Simulation summary

Q: What does r²SCAN+U give for LiCuVF₇ (P-1) (element: Li)?
A: The calculated Eg of the Li-free host is 0.93 eV.